First-principles data

When Na3AlBi2 (space group Ibam) is calculated with r2SCAN+rVV10, the E above hull is 12 meV atom⁻¹, the E_coh per atom is 2.41 eV/atom, the calculated density is 4.91 g cm⁻³ and the formation energy per atom including spin-orbit coupling is -0.355 eV/atom.

When K2MgSnS4 (space group I-4, #82) is calculated with r2SCAN+rVV10, the E above hull is 15 meV atom⁻¹, the E_coh per atom is 3.67 eV/atom, the calculated density is 2.66 g cm⁻³ and the formation energy per atom including spin-orbit coupling is -1.235 eV/atom.

We ran r²SCAN on KAg2SbS3 (space group P-1, #2) and found that its E above hull is 6 meV atom⁻¹, its E_coh per atom is 3.12 eV/atom, its calculated density is 4.47 g cm⁻³ and its formation energy per atom including spin-orbit coupling is -0.548 eV/atom.

We ran r²SCAN on ScInO3 (space group P6_3/mmc, #194) and found that its E above hull is 89 meV atom⁻¹, its E_coh per atom is 5.75 eV/atom and its calculated density is 5.39 g cm⁻³.

When Ca3Cd4ZnO8 (space group C2/m, #12) is calculated with r²SCAN, the E above hull is 46 meV atom⁻¹, the E_coh per atom is 4.18 eV/atom and the calculated density is 6.14 g cm⁻³.

When Cs3TlO3 (space group C2/m, #12) is calculated with r2SCAN+rVV10, the E above hull is 10 meV atom⁻¹, the E_coh per atom is 3.17 eV/atom, the calculated density is 6.15 g cm⁻³ and the formation energy per atom including spin-orbit coupling is -1.272 eV/atom.

Experiment gives NbF4 (I4/mmm) a density of 4.01 g/cm³ (tetragonal, 298 K). We ran r2SCAN+rVV10 on NbF4 (space group I4/mmm) and found that its E above hull is 21 meV atom⁻¹, its E_coh per atom is 5.31 eV/atom and its calculated density is 4.29 g cm⁻³.

When NaBi2NbO6 (space group P21/c) is calculated with r²SCAN, the E above hull is 37 meV atom⁻¹, the E_coh per atom is 4.89 eV/atom, the calculated density is 7.60 g cm⁻³ and the formation energy per atom including spin-orbit coupling is -1.882 eV/atom.

We ran r2SCAN+rVV10 on RbSrHgCl5 (space group C2/c, #15) and found that its E above hull is 85 meV atom⁻¹, its E_coh per atom is 3.20 eV/atom, its calculated density is 3.48 g cm⁻³ and its formation energy per atom including spin-orbit coupling is -1.934 eV/atom.

We ran r2SCAN+rVV10 on PaOAt3 (space group C2/m, #12) and found that its E above hull is 0.0 meV atom⁻¹, its calculated density is 7.96 g cm⁻³ and its formation energy per atom including spin-orbit coupling is -1.661 eV/atom.

When RaZr2F10 (space group C2/c) is calculated with r²SCAN, the E above hull is 12 meV atom⁻¹, the E_coh per atom is 5.76 eV/atom, the calculated density is 4.84 g cm⁻³ and the formation energy per atom including spin-orbit coupling is -4.096 eV/atom.

When ZrBr2Cl2 (space group P2/c) is calculated with r2SCAN+rVV10, the E above hull is 0.0 meV atom⁻¹, the E_coh per atom is 4.19 eV/atom and the calculated density is 3.55 g cm⁻³.

We ran r2SCAN+rVV10 on MgHgSe2 (space group P3m1, #156) and found that its E above hull is 38 meV atom⁻¹, its E_coh per atom is 2.82 eV/atom, its calculated density is 5.78 g cm⁻³ and its formation energy per atom including spin-orbit coupling is -0.832 eV/atom.

As measured, ZrS3 (monoclinic, P21/m) has a density of 3.66 g/cm³ (298 K). When ZrS3 (space group Cmcm, #63) is calculated with r2SCAN+rVV10, the E above hull is 7 meV atom⁻¹, the E_coh per atom is 5.23 eV/atom and the calculated density is 3.65 g cm⁻³.

We ran r²SCAN on CsC2O2 (space group C2/m, #12) and found that its E above hull is 239 meV atom⁻¹, its E_coh per atom is 5.43 eV/atom and its calculated density is 3.33 g cm⁻³.

In experiments on PbCu2(SeO3)3 (P-1), the density is 5.61 g/cm³ (triclinic, single crystal, calculated from X-ray cell). When PbCu2(SeO3)3 (space group P-1, #2) is calculated with r2SCAN+U, the E above hull is 0.0 meV atom⁻¹, the calculated density is 5.54 g cm⁻³ and the formation energy per atom including spin-orbit coupling is -0.969 eV/atom.

We ran r²SCAN on LiNb3Rh4Bi4 (space group I-42m, #121) and found that its E above hull is 0.0 meV atom⁻¹, its E_coh per atom is 4.71 eV/atom, its calculated density is 10.29 g cm⁻³ and its formation energy per atom including spin-orbit coupling is -0.348 eV/atom.

When Li2AgPuCl6 (space group R3, #146) is calculated with r²SCAN, the E above hull is 32 meV atom⁻¹, the E_coh per atom is 3.61 eV/atom, the calculated density is 4.13 g cm⁻³ and the formation energy per atom including spin-orbit coupling is -1.897 eV/atom.

When TlAgCu2Br4 (space group I222) is calculated with r2SCAN+rVV10, the E above hull is 57 meV atom⁻¹, the E_coh per atom is 2.94 eV/atom, the calculated density is 5.78 g cm⁻³ and the formation energy per atom including spin-orbit coupling is -0.447 eV/atom.

We ran r2SCAN+rVV10 on Rb3Tl3ZnCl8 (space group R-3m, #166) and found that its E above hull is 88 meV atom⁻¹, its E_coh per atom is 3.09 eV/atom, its calculated density is 3.99 g cm⁻³ and its formation energy per atom including spin-orbit coupling is -1.601 eV/atom.

We ran r2SCAN+rVV10 on InAlTe3 (space group P21/c) and found that its E above hull is 33 meV atom⁻¹, its E_coh per atom is 3.22 eV/atom, its calculated density is 5.14 g cm⁻³ and its formation energy per atom including spin-orbit coupling is -0.433 eV/atom.

When Sr3Fe2O8 (space group R-3m) is calculated with r2SCAN+U, the E above hull is 156 meV atom⁻¹ and the calculated density is 4.71 g cm⁻³.

When SrSbO3 (space group P2_1/c, #14) is calculated with r²SCAN, the E above hull is 128 meV atom⁻¹, the E_coh per atom is 4.77 eV/atom, the calculated density is 5.97 g cm⁻³ and the formation energy per atom including spin-orbit coupling is -2.187 eV/atom.

We ran r²SCAN on MgTa2O6 (space group P42/mnm) and found that its E above hull is 6 meV atom⁻¹, its E_coh per atom is 6.99 eV/atom, its calculated density is 7.81 g cm⁻³ and its formation energy per atom including spin-orbit coupling is -3.131 eV/atom.